compound, symmetry, system, theory, distance between the film's outermost nuclei [Å], shortest distance between two atoms [Å]
(110) Na2HF surface, "P4/mmm, #123", film 4.7 angstroms in thickness, DFT (PBEsol), 2.492, 2.296